Computed values

* Cs2InBiBrCl5 (I4mm): GGA-PBE unit-cell volume 779.5 Å³, number of atoms in the cell 20
* MgAl₂Te₄ (P3m1): vdW-DF3-opt2 unit-cell volume 216.3 Å³, number of formula units Z 1, volume per atom 30.90 Å³
* CuAl₄O₈H₃ (P6̄m2): r²SCAN volume of the unit cell (16 atoms) 131.0 Å³
* MgNi₇Co₂O₈(BO₃)₂ (P2/m): HSE06 unit cell volume 241.3 Å³, number of atoms in the cell 26